Computed values

formula, space group, system, functional, mean electron effective mass [m_e]
C2N4O4Se3, C2/c, on the lattice of C2N4O4S3, LDA, 1.94